Calculated properties

crystal; symmetry; functional; calculated Eg (direct) [eV]
monoclinic Au2HgSiS3Se; Cm; evGW0@r2SCAN; 1.086